CsCl-type ScMg was studied in r²SCAN, where its interband ε2 (3 eV) equals 6.9 and its interband ε2 (5 eV) equals 6.2.